Simulation summary

Formula, Space group, System, Method, Result
K2EuF5, "Pnma, #62", 151Eu Mössbauer spectrum, r2SCAN meta-GGA, δ(Eu) relative to EuF3 2.0 mm/s
EuPdIn2, "Cmcm, #63", 151Eu Mössbauer spectrum, r2SCAN meta-GGA, δ(Eu) relative to EuF3 -8.7 mm/s; Mössbauer quadrupole coupling of europium 11.90 mm/s; europium electric field gradient (Vzz) 9.47 ×10²¹ V/m²; electric field gradient asymmetry η at the europium nucleus 0.40